DFT results

Ac2RuZn in Amm2, #38 by DFT (r2SCAN) => volume of the conventional unit cell 225.8 Å³, number of formula units Z 2
Na2ScSbTe4 in P2/m by r²SCAN+rVV10 => volume of the conventional unit cell (Z = 1) 238.7 Å³, volume per atom 29.84 Å³
Ca2IrZn6 in P-3m1, #164 by DFT-PBEsol => volume of the conventional unit cell (Z = 1) 156.2 Å³, volume per atom 17.36 Å³
Ti5Mn4Co in P4/mmm, #123 by SevenNet-l3i5 (machine-learned potential) => volume of the conventional unit cell (10 atoms) 131.4 Å³, volume per atom 13.14 Å³
LaGeO2(PO4) in P21/c, #14 by DFT (r2SCAN) => volume of the conventional unit cell (72 atoms) 900.0 Å³, volume per atom 12.50 Å³
HfNb2Mo in P4/mmm by DFT (r2SCAN) => volume of the conventional unit cell 73.32 Å³, number of formula units Z 1, volume per atom 18.33 Å³
AuCoSe2 in Amm2 by SevenNet-0 (machine-learned potential) (remark: doubtful: it relaxed to a cell whose proportions differ from the given one's by over 8%) => volume of the conventional unit cell 528.4 Å³, number of atoms in the cell 24
Pt6GeSi2 in Fmmm, #69 by DFT-PBEsol => volume of the conventional unit cell 566.0 Å³, number of atoms in the cell 36